Crystal	Symmetry	Theory	Result
Hg4Cd2Se5S	P1	DFT (PBEsol)	cell volume (Z = 1) 337.3 Å³
Bi2Hg3S2Cl8	C2/m	HSEsol	unit cell volume 793.5 Å³; number of atoms in the cell 30; volume per atom 26.45 Å³
BaSr4	R-3m	rev-vdW-DF2	conventional cell volume (hexagonal axes) 839.9 Å³; number of formula units Z 3
Sn4CuPt2	R-3m	r2SCAN+rVV10	cell volume V (hexagonal axes, 21 atoms) 432.6 Å³; volume per atom 20.60 Å³
Co2Ni2SeS7	P1	r2SCAN meta-GGA	unit cell volume 181.0 Å³; number of formula units Z 1; volume per atom 15.08 Å³
Pt2ZrO6	P-31m	SCAN	unit cell volume (Z = 1) 103.0 Å³
Sn2CGe	Pm	PET-OMat-S (machine-learned potential)	volume of the conventional unit cell 161.8 Å³; number of atoms in the cell 8
Hg3Be2SSe4	R3m	r2SCAN meta-GGA	volume of the conventional unit cell (hexagonal axes, 30 atoms) 708.5 Å³
Nb3Se5Cl7	P21/m	vdW-DF3-opt2	unit-cell volume 731.7 Å³; number of atoms in the cell 30; volume per atom 24.39 Å³
1T-TiTe2	P-3m1	PBE+D3(BJ)	unit cell volume 75.37 Å³; number of formula units Z 1; volume per atom 25.12 Å³
AlBAs2	P-4m2	revTPSS	volume of the unit cell 72.58 Å³; number of formula units Z 1
MgSnSi2O6	R-3	r2SCAN+rVV10	unit cell volume (hexagonal axes) 745.5 Å³; number of formula units Z 6
TiCr2Ge6	C222	PET-OMat-S (machine-learned potential)	volume of the unit cell 266.4 Å³; number of formula units Z 2; volume per atom 14.80 Å³
Zn6SeSTe4	C222	PBE+D3(BJ)	unit-cell volume 632.4 Å³; number of atoms in the cell 24; volume per atom 26.35 Å³
Hg4PbS3Se2	C2/m	PET-OMat-S (machine-learned potential)	unit cell volume 477.9 Å³; number of atoms in the cell 20
SbPSSe2	Cm	r2SCAN+D3(BJ)	unit cell volume (20 atoms) 503.3 Å³